DFT results

Sc2CdGa3 (No. 156) was studied in PET-OMat-S (machine-learned potential), where its volume of the conventional unit cell (6 atoms) equals 115.4 Å³. cubic Cu3N was studied in PET-OMat-S (machine-learned potential), where its unit cell volume (4 atoms) equals 55.38 Å³ and its volume per atom equals 13.85 Å³. CdZn2Te3 (Cc) was studied in r2SCAN+rVV10, where its volume of the conventional unit cell equals 722.6 Å³, its number of formula units Z equals 4 and its volume per atom equals 30.11 Å³. YAuAgAl (F-43m) was studied in PET-OMat-S (machine-learned potential), where its cell volume V (16 atoms) equals 316.0 Å³. α-AgGaO2 was studied in AM05, where its unit cell volume (hexagonal axes, Z = 3) equals 143.8 Å³. Within PBEsol, LiAgIn2S4 (No. 5) is found to have a cell volume of 370.1 Å³ and a number of formula units Z of 2. Within LDA, AlGaN2 (No. 156) is found to have a unit cell volume of 42.42 Å³, a number of formula units Z of 1 and a volume per atom of 10.61 Å³. CuNiF5 (No. 2) was studied in r2SCAN+U, where its unit cell volume (Z = 2) equals 189.8 Å³ and its volume per atom equals 13.56 Å³.